When Ni3Mo4O15 (Cc) is calculated with r2SCAN+U+rVV10, the magnetic moment is 0.00 μB per formula unit. When double perovskite Ba2LiOsO6 is calculated with HSE06, the magnetic moment is 0.00 μB/formula unit. We ran r2SCAN on CaHgO2 (R-3m) and found that its net moment is 0.00 μB/formula unit. When Ta3MnRh4 (I4/mmm) is calculated with r2SCAN (remark: another spin order may be lower), the total magnetic moment per formula unit is 3.55 μB. When V12Co8In3C6 (Fm-3m) is calculated with PBE, the magnetic moment per formula unit is 0.00 μB. When HfMnRhCo (F-43m) is calculated with LDA (remark: another spin order may be lower), the magnetic moment is 4.82 μB/formula unit. We ran r2SCAN+rVV10 on hexagonal delafossite copper scandium oxide and found that its net moment per formula unit is 0.00 μB. When ferrous pseudobrookite (iron dititanate) is calculated with r2SCAN+U, the magnetic moment is 0.00 μB/formula unit.